Computed values

When monoclinic intermetallic Pd2Au8Sn in C2/m is calculated with DFT (r2SCAN), the volume of the unit cell (Z = 2) is 384.3 Å³.
We ran DFT (PBE) on TiSi in Cmmm and found that its volume of the unit cell is 58.32 Å³ and its number of atoms in the cell is 4.